Task: estimate the r2SCAN+rVV10 with HSE06 band edges result for the point defect Sb_i in anti-Ruddlesden-Popper Ca4Sb2O (I4/mmm, tetragonal) (in the growth that favours it most).
Answer: defect formation energy at mid-gap 2.49 eV

Task: estimate the evGW0@r2SCAN result for ZrLiCsF6 (P312, trigonal) (-1.5% biaxial strain in the (0001) plane).
Answer: theoretical direct gap E_g,dir 11.05 eV

Task: estimate the r2SCAN result for Sn2Ca3N2 (I4/mmm, tetragonal).
Answer: interband contribution to ε_2 at 0.5 eV 38, interband contribution to ε_2 at 0.75 eV 17, interband contribution to ε_2 at 1 eV 13, interband contribution to ε_2 at 1.25 eV 6.7, interband contribution to ε_2 at 1.5 eV 4.0 and interband contribution to ε_2 at 2 eV 4.0

Task: estimate the r2SCAN result for WMoLa2N6 (Pm, monoclinic).
Answer: ΔE_f -1.15 eV/atom

Q: What does r2SCAN+rVV10 give for UCs2S3 (C2/m, monoclinic)?
A: The energy above the ground-state hull is 0.0 meV/atom, the crystal binding energy relative to isolated atoms is 4.48 eV/atom, the density ρ is 5.11 g/cm³ and the formation energy with SOC is -1.676 eV/atom.

Task: estimate the r2SCAN result for NdLuF6 (Pmc21).
Answer: density ρ 7.18 g/cm³ and E_hull (compound itself excluded from the hull) 17 meV/atom

Q: What does r2SCAN give for TaNb4Sn (C2/m)?
A: The ⟨V_Bader⟩(Ta) is 18.8 Å^3, the ⟨V_Bader⟩(Nb) is 17.6 Å^3 and the ⟨V_Bader⟩(Sn) is 22.6 Å^3.

Q: What does r2SCAN give for SnAu8Ag2 (C2/m, monoclinic)?
A: The electric field gradient V_zz at Sn is -2.43 ×10²¹ V/m² and the quadrupole asymmetry parameter for tin is 0.44.

Task: estimate the r2SCAN result for β-WLa2O6 (P212121, orthorhombic).
Answer: average self-force constant of La 182 N/m, average self-force constant of W 650 N/m and average self-force constant of O 198 N/m

Q: What does SevenNet-l3i5+D3(BJ) (machine-learned potential) give for Al2Au2SSe3 (C2, monoclinic)?
A: The cell volume per atom is 22.5 Å^3/atom.

Q: What does r2SCAN give for Pd4MgBa2Ge3 (P-4m2, tetragonal)?
A: The plasma frequency ω_p is 4.00 eV, the root mean square (RMS) electron velocity on the Fermi surface is 4.76 ×10⁵ m/s, the figure of merit ρ_0λ is 15.6 ×10⁻¹⁶ Ω m², the lowest plasma frequency ω_p is 3.06 eV, the largest principal plasma frequency is 4.40 eV and the resistivity–mean free path product along the best axis is 12.9 ×10⁻¹⁶ Ω m².

Q: What does r2SCAN give for Y2CaK7B15O30 (R32, rhombohedral)?
A: The modulus of rigidity is 19.4 GPa, the tensile modulus is 50.4 GPa, the Poisson ratio (ν) is 0.30, the density ρ is 2.47 g/cm³, the bulk modulus B is 41.8 GPa and the A^U is 4.8.